Simulation summary

Compound & Symmetry & System & Functional & Remark & Result \\
\hline
aluminum germanide (Al$_{6}$Ge$_{5}$) & R-3c, No. 167 & $\mathrm{In_{Ge}}$, Wyck. 12c, x/a = 0, y/b = 0, z/c = 0.14 & r2SCAN with HSE06 band edges & - & (0/−) charge transition level above the VBM 0.00 eV; (0/−) charge transition level below the CBM 0.82 eV \\
Ru$_{3}$Nb gate on a-Al$_{2}$O$_{3}$ & - & - & r2SCAN with HSE06 band edges & a learned potential made the glass; doubtful & Schottky barrier to the valence band 4.018 eV \\